Calculated properties

crystal & space group & system & theory & result \\
\hline
cubic CaGeO₃ perovskite & - & - & PET-MAD-S 1.6 (machine-learned potential) & lowest optical phonon at the zone centre (negative if imaginary) 139.2 cm⁻¹ \\
IrCoZnGa & F-43m & - & GGA-PBEsol & lowest optical phonon at the zone centre (negative if imaginary) 170.2 cm⁻¹ \\
Ba₃Sc₄O₉ & R3 & lattice fixed to that of Ba₃Lu₄O₉ & GGA-PBEsol & lowest optical phonon at the zone centre (negative if imaginary) 31.13 cm⁻¹; mean electronic relative permittivity 4.656; long-wavelength refractive index (mean over directions) 2.158; birefringence (extraordinary less ordinary index) 0.062 \\
Ruddlesden-Popper Ba2SnO4 & I4/mmm & +4.5% uniaxial strain along [100] & r²SCAN & lowest optical phonon at the zone centre (negative if imaginary) 83.30 cm⁻¹; mean lattice thermal conductivity at 300 K 4.409 W/(m K); lattice thermal conductivity across the c axis at 300 K 4.619 W/(m K); lattice thermal conductivity along the c axis at 300 K 3.990 W/(m K); mean lattice thermal conductivity at 300 K with a single isotope of each element 4.426 W/(m K) \\
chalcopyrite CuGaS₂ & - & (001)-plane biaxial strain: +0.75% & r²SCAN & lowest optical phonon at the zone centre (negative if imaginary) 82.86 cm⁻¹ \\
KAg₂TlSe₂ & P3̄m1 & - & GGA-PBEsol & lowest optical phonon at the zone centre (negative if imaginary) 45.40 cm⁻¹ \\
hexagonal La₂O₃ & - & applied [0001]–[112̄0] shear of +3.6% & GGA-PBEsol & lowest optical phonon at the zone centre (negative if imaginary) 103.3 cm⁻¹; mean lattice thermal conductivity at 300 K 3.508 W/(m K); lattice thermal conductivity across the c axis at 300 K 3.639 W/(m K); lattice thermal conductivity along the c axis at 300 K 3.246 W/(m K); mean lattice thermal conductivity at 300 K with a single isotope of each element 3.509 W/(m K) \\
ordered Zn₀.₂₅Cd₀.₇₅O & Pmmm & - & r²SCAN & lowest optical phonon at the zone centre (negative if imaginary) -112.7 cm⁻¹ \\